{"compound": "ZnBeS2", "space_group": "P-4m2", "method": "LDA", "remark": "without LO-TO splitting", "highest zone-center phonon frequency [cm⁻¹]": 579}